Calculated properties

r²SCAN gives LaPt2 [Cmcm] a shortest Pt–Pt bond length of 2.79 angstrom and a dNN(La–Pt) of 2.91 angstrom.

r²SCAN gives Pd6Bi2Te [Immm] an ε2^inter(0.5 eV) of 87, an ε2^inter(0.75 eV) of 50, an ε2^inter(1 eV) of 29, an ε2^inter(1.25 eV) of 17, an ε2^inter(1.5 eV) of 15 and an ε2^inter(2 eV) of 16.

PET-MAD-S 1.6 (machine-learned potential) gives Au2AgZn [P4/mmm] (under an applied pressure of 3 GPa) a lowest ω_opt(Γ) (< 0 if imaginary) of 61.03 1/cm.

r²SCAN+U gives Sr3CoScO6 [R-3c] an rms vibrational amplitude of strontium along a single axis at T = 298 K of 0.070 angstrom, an rms vibrational amplitude of cobalt along a single axis at T = 298 K of 0.055 angstrom, an rms vibrational amplitude of scandium along a single axis at T = 298 K of 0.060 angstrom and an rms vibrational amplitude of oxygen along a single axis at T = 298 K of 0.075 angstrom.

r²SCAN predicts that Ba2Au4Zn3Al [P-4m2] has a PDOS(EF) of barium 5d orbitals per eV per atom of Ba of 0.62, a PDOS(EF) of gold 5d orbitals per eV per atom of Au of 0.054, a PDOS(EF) of zinc 3d orbitals per eV per atom of Zn of 0.005 and a PDOS(EF) of aluminum 3p orbitals per eV per atom of Al of 0.91.

DSH gives PdSnSeS2 [C2/m] a calculated energy band gap of 2.24 eV.

r²SCAN predicts that the amorphous-SiO2/mostly crystalline HfO2 interface with a layer of thallium oxide (remark: a learned potential made the glass) has a threshold voltage shift of -1.111 V, an added thickness of 2.678 angstrom and an excess energy per cation over the crystalline oxide of -0.694 eV.

r²SCAN+rVV10 predicts that Ca4ScSe5 [I4/mmm] (remark: metallic, and in good metals electrons carry most of the heat) has a B/G of 1.46, a P-wave velocity VP of 5.26 km/s, a transverse elastic wave velocity vt of 3.15 km/s, a vm of 3.49 km/s, a Debye temperature (ΘD) of 358 K and a lower limit of lattice thermal conductivity of 0.76 W m-1 K-1.

rev-vdW-DF2 predicts that InGaAl2N4 [Pmm2] (remark: doubtful: it includes the strain energy of another functional's geometry) has a heat of formation of -0.91 eV atom⁻¹.

r²SCAN gives Cu2VTe3 [C2/m] a dNN(Cu–Te) of 2.51 angstrom and a dNN(V–Te) of 2.67 angstrom.

r²SCAN gives ReRuFeAl [F-43m] (remark: doubtful; without LO-TO splitting) a highest Γ-point phonon frequency of 320 1/cm.

N12 gives a Co-for-Rh substitution (Co_Rh) in SrRhAuGa2 [Cmme] (1 out of 6) a density of states N(E) averaged over approximately EF ± 0.4 eV of 0.429 states/eV per atom.

r²SCAN gives PrZnGa [P63/mmc] a density of electronic states at εF of 0.38 per eV per atom.

r²SCAN+U predicts that Ag2VO(P2O7) [P21/c] has a shear modulus μ of 28 GPa and a modulus of elasticity of 75 GPa.

r²SCAN gives Rb2Cu3PdF12 [R-3m] a hole eff. mass (ab plane) of 38 m_e and a hole effective mass along c of 6.4 m_e.

PBEsol+D3(BJ) predicts that AsSBr [P21/m] has a lowest ω_opt(Γ) (< 0 if imaginary) of 81.62 1/cm.

HSE06 with spin-orbit coupling gives Mg3MoO6 [R-3] an Eg,dir − Eg (HSE06+SOC) of 0.12 eV and a SOC-induced band gap narrowing (HSE06) of 0.01 eV.

r²SCAN+rVV10 gives the (11-20) surface of K6CoSe4 [P63mc] (ending in K over KSe) an outward displacement of the outermost K atoms relative to the slab centre of -0.04 angstrom.

HSE06 predicts that LiTlNpCl6 [P-31c] has a calculated min. direct gap of 3.06 eV.

HSE06 gives CoMn2Se4 [C2/m] a calculated energy band gap of 0.00 eV.

PBEsol gives an Al-for-Sn substitution (Al_Sn) (site 3 of 6) in Sn6GeSi5 [Pm] (1 out of 12) a density of states N(E) averaged over approximately EF ± 0.4 eV of 0.149 states/eV per atom.

AM05 predicts that VZn3Pt5 [Imm2] (remark: doubtful: it includes the strain energy of another functional's geometry) has a heat of formation of -0.39 eV atom⁻¹.

r²SCAN gives a dilute Ge solute in NiSi2 [Fm-3m] (remark: it replaces Si) an enthalpy of solution at saturation of 0.44 eV and a misfit volume ΔV of 3.5 Å³ per solute atom.

r²SCAN gives dysprosium ruthenate (Dy2Ru2O7) [Fd-3m] a vibrational free energy at 50 K of 65 meV atom⁻¹, a vibrational free energy at 100 K of 63 meV atom⁻¹, a vibrational free energy at 200 K of 54 meV atom⁻¹, a vibrational free energy at 298 K of 37 meV atom⁻¹, a vibrational free energy at 600 K of -51 meV atom⁻¹ and a vibrational free energy at 1000 K of -223 meV atom⁻¹.

HSE06 gives the (110) surface of La3Os2O10 [C2/m] (ending in half a plane of La over O and O, from the bulk band edges) an E_vac − E_CBM of 3.12 eV.

r²SCAN predicts that CaPdPb [P-62m] has a shear modulus μ of 25.9 GPa, a modulus of elasticity of 68.5 GPa, a Poisson's coefficient ν of 0.32, a ρ_calc of 8.43 g cm⁻³, a B of 62.4 GPa and a universal anisotropic index of 1.4.

r²SCAN predicts that Li hopping between interstitial positions in tin(IV) oxide (SnO2) (rutile, q = +1) (remark: this method missed its lab check) has a migration energy along the [0 0 1] direction of 0.13 eV.

r²SCAN predicts that GdCo4B4 [P42/nmc] has an average volume per atom of 9.7 A^3/atom.

r²SCAN gives Sc9Te2 [Cmc21] a net spin moment with SOC of 0.09 μB per formula unit.

r²SCAN gives Li3YPt2 (0001) [P-3m1] an electron work function of 2.84 eV.

r²SCAN gives SrNiPdGa5 [Imm2] a stiffness matrix element C44 of 40.9 GPa, a stiffness matrix element C55 of 35.9 GPa and a stiffness matrix element C66 of 54.8 GPa.

r²SCAN with HSE06 band edges gives a N-for-O substitution (N_O) in CaZrGeO5 [P-1] (atomic position 2i: 0.31, 0.89, 0.63) (remark: further charges may be stable) a 0–0 transition energy for electron capture starting from charge state 0 of 3.35 eV, a lattice relaxation energy for electron capture by the 0 charge state of 1.52 eV, an average phonon energy for electron capture in charge state 0 of 52 meV, a lower limit on the Huang–Rhys factor for electron capture by a center of charge 0 of 29.4, a classical barrier height Eb for radiationless electron capture at defect charge 0 of 0.55 eV and an Eem (radiative e⁻ capture, initial charge 0) of 1.83 eV.